DFT results

orthorhombic Mo2C by PET-OMat-S (machine-learned potential) => cell volume V (12 atoms) 149.9 Å³
ZnPdRhFe in F-43m, no. 216 by DFT (PBEsol) => unit cell volume (Z = 4) 212.8 Å³
Y5N in R-3m, no. 166 by DFT (r2SCAN) => volume of the conventional unit cell (hexagonal axes) 485.1 Å³, number of formula units Z 3
Sc3LaAs4Se4 in Pm, no. 6 by DFT (PBEsol) => volume of the unit cell (12 atoms) 246.5 Å³, volume per atom 20.54 Å³
WTa2TiS8 in P2/m, no. 10 by BEEF-vdW => conventional cell volume (Z = 1) 248.6 Å³
Al2Mn3Si3O12 in Ia-3d, no. 230 by r2SCAN+D3 (remark: D3 may have made this false) => conventional cell volume (Z = 8) 1549 Å³
bcc Ta by DFT (LDA) => unit cell volume 34.39 Å³, number of atoms in the cell 2
Pd6SiGe2 in P3, no. 143 by MACE-MPA-0 (machine-learned potential) => cell volume (Z = 1) 136.8 Å³, volume per atom 15.20 Å³